Calculated properties

AlB2-type TaB2 (P6/mmm), spin-orbit: if heavy | Eliashberg theory (on r2SCAN's linear response, with PBEsol's spin-orbit correction) | r2SCAN superconducting transition temperature from isotropic Eliashberg theory including any spin-orbit correction 15.0 K | r2SCAN superconducting critical temperature from the anisotropic Eliashberg equations with any spin–orbit coupling (SOC) correction applied 15.6 K | electron-phonon coupling constant 1.14 | ω$_{log}$ 19.0 meV | Sommerfeld constant from r2SCAN with any spin-orbit coupling correction included 4.65 mJ/(mol K²) | clean-limit London penetration depth (r2SCAN, with any spin-orbit correction) 32 nm
NiNbSi (Pnma, No. 62), spin-orbit: if heavy | isotropic Eliashberg theory in r2SCAN | r2SCAN superconducting transition temperature from isotropic Eliashberg theory including any spin-orbit correction 1.2 K
In$_{7}$Mg$_{2}$ (C2/m, No. 12), spin-orbit: if heavy | isotropic Eliashberg theory in r2SCAN | r2SCAN superconducting transition temperature from isotropic Eliashberg theory including any spin-orbit correction 2.5 K